Simulation summary

When Na₃Li₂Cu₅O₆F₂ (P2₁/m, No. 11) is calculated with r²SCAN, the E_hull (compound itself excluded from the hull) is 48 meV atom⁻¹, the crystal binding energy relative to isolated atoms is 3.97 eV/atom and the N(EF) is 0.13 per eV per atom. When LiMn2O3 (P-1) is calculated with r²SCAN+U, the E_hull (compound itself excluded from the hull) is 11 meV atom⁻¹. We ran r²SCAN on La4TaN5 (I4) (remark: with spin-orbit coupling) and found that its E_hull (compound itself excluded from the hull) is 31 meV atom⁻¹. When BeCd₇SnSi₇As₁₂P₄ (P1, No. 1) is calculated with B3LYP, the E_hull (compound itself excluded from the hull) is 40 meV atom⁻¹. We ran r²SCAN on Mn₂TcO₆ (manganese technetium oxide) (P-31m, No. 162) and found that its E_hull (compound itself excluded from the hull) is -4 meV atom⁻¹. When (NH₄)₃CsGe₄Br₁₂ (R3, No. 146) is calculated with r²SCAN+rVV10, the E_hull (compound itself excluded from the hull) is -2 meV atom⁻¹. When Ag₂CuPO₄ (P2₁/c, No. 14) is calculated with r²SCAN+rVV10, the E_hull (compound itself excluded from the hull) is 24 meV atom⁻¹ and the N(EF) is 0.21 per eV per atom.